Simulation summary

formula; space group; case; theory; volume [Å³/atom]
tetragonal CeFe2Si2; I4/mmm; no spin; r²SCAN; 15.1